{"formula": "KLa2NbO6", "sg": "C2/m", "xc": "r²SCAN", "highest polar LO phonon frequency [cm-1]": 839}
{"formula": "Ti3O3N2", "sg": "Cm", "xc": "r²SCAN", "highest polar LO phonon frequency [cm-1]": 864}
{"formula": "LaBiO2S", "sg": "P3m1", "xc": "r²SCAN", "highest polar LO phonon frequency [cm-1]": 506}
{"formula": "pyrite-type SiN2", "xc": "r²SCAN", "highest polar LO phonon frequency [cm-1]": 912}
{"formula": "Cs2CoF6", "sg": "Fm-3m", "xc": "r²SCAN+U and HSE06", "highest polar LO phonon frequency [cm-1]": 659}
{"formula": "ScAsS3", "sg": "Pnma", "xc": "r²SCAN and r²SCAN+rVV10", "highest polar LO phonon frequency [cm-1]": 389}
{"formula": "NaMg2(SeO3)2(OH)", "sg": "Pnma", "xc": "r²SCAN", "highest polar LO phonon frequency [cm-1]": 3804}
{"formula": "Cs2HfI6", "sg": "Fm-3m", "xc": "r²SCAN and r²SCAN+rVV10", "highest polar LO phonon frequency [cm-1]": 172}
{"formula": "InGeF7", "sg": "P2_1", "xc": "r²SCAN", "highest polar LO phonon frequency [cm-1]": 724}
{"formula": "Dy2S3", "sg": "Pnma", "xc": "r²SCAN", "highest polar LO phonon frequency [cm-1]": 345}
{"formula": "ZnAl2Se4", "sg": "Fd-3m", "xc": "r²SCAN", "highest polar LO phonon frequency [cm-1]": 386}
{"formula": "HoAlO3 perovskite", "xc": "r²SCAN", "highest polar LO phonon frequency [cm-1]": 763}
{"formula": "Sr3P14", "sg": "P2_1/c", "xc": "r²SCAN", "highest polar LO phonon frequency [cm-1]": 471}
{"formula": "TiRhSn", "sg": "Cm", "xc": "r²SCAN", "highest polar LO phonon frequency [cm-1]": 280}
{"formula": "Sr2AuSb", "sg": "Fm-3m", "xc": "r²SCAN and r²SCAN+rVV10", "highest polar LO phonon frequency [cm-1]": 145}
{"formula": "cubic HfV2O7", "sg": "Pa-3", "xc": "r²SCAN", "highest polar LO phonon frequency [cm-1]": 1031}